DFT results

With r²SCAN, we obtain for Bi₂O₃ (Cmcm) an electronic part of the relative permittivity at the r²SCAN level of 8.44.